r2SCAN+rVV10 gives the RhTe(10-10) (P63/mmc)/PdS2(001) (Pbca) interface (remark: this method failed a lab check: work of separation) a work of separation of 0.38 J/m².

r2SCAN+rVV10 predicts that the Na(110) (Im-3m)/CaZn2As2(0001) (P-3m1) interface (remark: this method failed a lab check: work of separation) has a work of separation of 0.687 J/m².

r2SCAN+rVV10 gives the CsPbCl3(100) (Pm-3m)/BaS(100) (Fm-3m) interface a work of separation of 0.493 J/m², a shortest distance across of 2.84 Å and an interface dipole of 0.956 eV.

r2SCAN+rVV10 gives the SrCN2(01-12) (R-3m)/SnSe2(0001) (P-3m1) interface a work of separation of 0.31 J/m², a shortest distance across of 3.17 Å and an interface dipole of -0.68 eV.

r2SCAN+rVV10 predicts that Fm-3m CaF2(110) on Pm-3m K3AuO(110) has a work of separation of 0.582 J/m², a shortest distance across of 2.29 Å and an interface dipole of 1.88 eV.

r2SCAN+rVV10 predicts that the Bi2Te2S(0001) (R-3m)/GeS(001) (Pnma) interface, coincidence cell 2 has a work of separation of 0.225 J/m², a shortest distance across of 3.32 Å and an interface dipole of -0.131 eV.

r2SCAN+rVV10 predicts that the Sn(110) (I41/amd)/ZrO2(100) (P42/nmc) interface, coincidence cell 2 (remark: this method failed a lab check: work of separation) has a work of separation of 0.701 J/m².

r2SCAN+rVV10 gives the MoP2(021) (Cmc21)/MgAs4(100) (P41212) interface (remark: this method failed a lab check: work of separation) a work of separation of 1.23 J/m².

r2SCAN+rVV10 gives the Ta2N(0001) (P-31m)/MoS2(0001) (R3m) interface (remark: this method failed a lab check: work of separation) a work of separation of 3.11 J/m².

r2SCAN+rVV10 gives the Ta2GaC(0001) (P63/mmc)/SrAs(10-10) (P-62m) interface (remark: this method failed a lab check: work of separation) a work of separation of 2.44 J/m².

r2SCAN+rVV10 predicts that the Ti2Se(100) (Pnnm)/NbN(10-10) (P-6m2) interface has a work of separation of 3.04 J/m², a shortest distance across of 1.86 Å and a contact potential of -1.71 eV.

r2SCAN+rVV10 predicts that the NaBr(100) (Fm-3m)/Rh2S3(100) (Pbcn) interface has a work of separation of 0.714 J/m², a shortest distance across of 2.70 Å and an interface dipole of -1.53 eV.

r2SCAN+rVV10 predicts that Fm-3m ZrO2(110) on F-43m CuCl(110) has a work of separation of 1.16 J/m², a shortest distance across of 1.87 Å and an interface dipole of -1.48 eV.

r2SCAN+rVV10 gives the GaS(0001) (P63/mmc)/KrF2(101) (I4/mmm) interface a work of separation of 0.18 J/m², a shortest distance across of 2.96 Å and an interface dipole of -0.19 eV.

r2SCAN+rVV10 gives the SnS2(0001) (P-3m1)/InF3(0001) (R-3c) interface a work of separation of 0.241 J/m², a shortest distance across of 2.93 Å and an interface dipole of -0.314 eV.

r2SCAN+rVV10 predicts that the HgCdTe2(100) (P-4m2) [zincblende (110)]/Al2O3(01-12) (R-3c) interface has a work of separation of 0.532 J/m², a shortest distance across of 2.39 Å and an interface dipole of 0.0641 eV.

r2SCAN+rVV10 gives the GdTaO4(010) (P2/c)/MgAl2Se4(0001) (R-3m) interface a work of separation of 0.30 J/m², a shortest distance across of 3.05 Å and an interface dipole of 0.15 eV.

r2SCAN+rVV10 gives the W(110) (Im-3m)/Cu2GeTe3(010) (Imm2) interface a work of separation of 2.25 J/m², a shortest distance across of 2.59 Å and a contact potential of 0.200 eV.

r2SCAN+rVV10 gives the SrCN2(01-12) (R-3m)/MoS2(0001) (R3m) interface a work of separation of 0.366 J/m², a shortest distance across of 3.15 Å and an interface dipole of -0.310 eV.

r2SCAN+rVV10 gives P63/mmc Be(0001) on Fm-3m ZrN(100) a work of separation of 2.33 J/m², a shortest distance across of 1.78 Å and a contact potential of 3.28 eV.

r2SCAN+rVV10 predicts that Pm-3m NbRh3(100) on Pm-3m TmAu(100) has a work of separation of 4.20 J/m², a shortest distance across of 2.42 Å and a contact potential of 0.980 eV.

r2SCAN+rVV10 gives the ZnTe(110) (F-43m)/PbTi3O7(100) (P21/m) interface a work of separation of 0.27 J/m², a shortest distance across of 1.99 Å and an interface dipole of 0.79 eV.

r2SCAN+rVV10 predicts that I4/mcm Cr5B3(101) on Cmcm NbB(010) has a work of separation of 5.26 J/m², a shortest distance across of 1.83 Å and a contact potential of 0.74 eV.

r2SCAN+rVV10 gives the LiC(011) (Immm)/CaS(100) (Fm-3m) interface a work of separation of 0.584 J/m², a shortest distance across of 2.44 Å and an interface dipole of -0.209 eV.